Calculations on Ca3Co4Ge4 (space group I-43m) with r2SCAN yield a main component V_zz of the EFG tensor at Ca of -5.78 ×10²¹ V/m², a η_Q(Ca) of 0.00, an unsigned quadrupole coupling constant (QCC) of Ca of 5.71 MHz, a highest NQR transition frequency for Ca of 1.22 MHz, a main component V_zz of the EFG tensor at Co of 0.58 ×10²¹ V/m² and a η_Q(Co) of 0.00. With r2SCAN+rVV10, we obtain for Ba2HfS3Se (space group Immm) a Ba 5p electron count per atom (filled states) of 6.0, a mean energy of the filled barium 5p states measured from the valence band edge of -12.37 eV, a Hf 5d electron count per atom (filled states) of 2.8, a Se 4p electron count per atom (filled states) of 4.9, a mean energy of the filled selenium 4p states measured from the valence band edge of -2.30 eV and a S 3p electron count per atom (filled states) of 5.1. Calculations on BiDy3O7 (space group Cmcm) with r2SCAN yield a mean atomic volume of 13.8 Å3/atom. Calculations on B3H15NY (space group Cmc21) with r2SCAN+rVV10 yield an effective hole mass for density of states calculations of 3.6 m_e, an effective density of states at the valence band edge at 300 K of 1.7e+20 cm⁻³ and an energy separation between the two highest valence bands of 0.00 eV. With MACE-MPA-0 (machine-learned potential), we obtain for ordered Pd2In0.5Ga0.5Al2 (space group C2/m) a lowest Γ-point phonon frequency excluding acoustic modes (imaginary reported as negative) of 46.78 cm-1. With r2SCAN, we obtain for OScY2Zr (space group P4/mmm) a maximum ρλ over the transport axes of 31.7 ×10⁻¹⁶ Ω m². With r2SCAN, we obtain for GeMgV (space group P4/nmm) a formation enthalpy of -0.32 eV per atom. With r2SCAN, we obtain for IrNbO16Ti6 (space group C2/m) a formation enthalpy of -2.97 eV per atom. Calculations on O8P2PaRb (space group P-3) with r2SCAN+SOC yield an electronic band gap at the r2SCAN+SOC level of 2.77 eV. With r2SCAN+rVV10 with HSE06 band edges, we obtain for Ba_i in AsBaLi (space group P-6m2) (remark: further charges may be stable) a number of unpaired electrons (q = +2) of 0.00 and a number of unpaired electrons (q = +1) of 1. Calculations on Cu2MgSnTe4(110) (space group I-4) (top layer Te, then CuSn, from the bulk band edges) with r2SCAN+rVV10 yield a surface ionization energy of 5.10 eV. Calculations on Ba2OPSbZn2 (space group Cm) with LDA yield a CBM effective mass of 0.23 m_e.